First-principles data

With r2SCAN+U, we obtain for TcMnBa2O6 (#58) a volume of the unit cell (20 atoms) of 287.2 Å³.
With r2SCAN+SOC, we obtain for TlInF3 (I4/mmm) a cell volume V (Z = 4) of 371.1 Å³.
With r2SCAN+rVV10, we obtain for Ti5BaO11 (#14) a volume of the conventional unit cell of 797.6 Å³ and a number of atoms in the cell of 68.
With r²SCAN, we obtain for Nb3Pu2LiN6 (#12) a unit cell volume of 287.3 Å³ and a number of atoms in the cell of 24.
Calculations on Be3Al2Si6O18 (P6/mcc) with HSEsol yield a unit cell volume of 668.2 Å³, a number of formula units Z of 2 and a volume per atom of 11.52 Å³.
With PBEsol, we obtain for ZrHf3O8 (#121) a unit-cell volume of 260.8 Å³ and a number of atoms in the cell of 24.
Calculations on Ga3La2Si (#187) with r²SCAN yield a unit cell volume of 139.0 Å³, a number of atoms in the cell of 6 and a volume per atom of 23.17 Å³.
With PBE, we obtain for GaBiO3 (#140) a unit cell volume (20 atoms) of 239.4 Å³ and a volume per atom of 11.97 Å³.
Calculations on Sn5Ge11 (#156) with PBEsol yield a unit-cell volume of 422.5 Å³ and a number of formula units Z of 1.
Calculations on PbBeN2 (#122) with MS0 yield a cell volume V (Z = 4) of 189.3 Å³.
With vdW-DF3-opt1, we obtain for Tl3RbI4 (#65) a unit cell volume (Z = 2) of 680.3 Å³.
With r2SCAN+rVV10, we obtain for ZnHo6Se4 (#63) a volume of the conventional unit cell of 1066 Å³ and a number of formula units Z of 4.
Calculations on Ga3In3As4Sb2 (#156) with r2SCAN+D3(BJ)-ATM+SOC yield a volume of the unit cell of 328.3 Å³ and a number of formula units Z of 1.
With LDA, we obtain for AuSb4 (#15) a unit cell volume of 526.4 Å³ and a number of atoms in the cell of 20.
Calculations on CaDyCo3As4 (I4/mmm) with PBE yield a conventional cell volume of 612.0 Å³, a number of atoms in the cell of 36 and a volume per atom of 17.00 Å³.
Calculations on Ga3ZnY4 (#25) with r²SCAN yield a volume of the conventional unit cell (8 atoms) of 191.1 Å³.
Calculations on Ba2As (#225) with rSCAN yield a conventional cell volume of 489.5 Å³, a number of atoms in the cell of 12 and a volume per atom of 40.79 Å³.
Calculations on In2YbO4 (#12) with PET-OMat-S (machine-learned potential) yield a unit cell volume (14 atoms) of 214.0 Å³ and a volume per atom of 15.29 Å³.
Calculations on AlInMgO4 (#160) with MACE-MPA-0 (machine-learned potential) yield a cell volume (hexagonal axes) of 242.3 Å³, a number of atoms in the cell of 21 and a volume per atom of 11.54 Å³.
With PET-OMat-S (machine-learned potential), we obtain for L10 PtPd (P4/mmm) a unit-cell volume of 30.77 Å³ and a number of formula units Z of 1.
Calculations on Y4Cd4Al3Ga (Imm2) with r²SCAN yield a unit cell volume of 545.6 Å³, a number of formula units Z of 2 and a volume per atom of 22.73 Å³.
With mBEEF, we obtain for Mg3Ir2Cu (Cmmm) a unit cell volume (12 atoms) of 174.4 Å³.
Calculations on Mn2La2Ge2N (#12) with r²SCAN yield a cell volume V (Z = 2) of 274.7 Å³ and a volume per atom of 19.62 Å³.
With PBEsol, we obtain for In3PAs2 (P3m1) a unit cell volume (12 atoms) of 327.6 Å³ and a volume per atom of 27.30 Å³.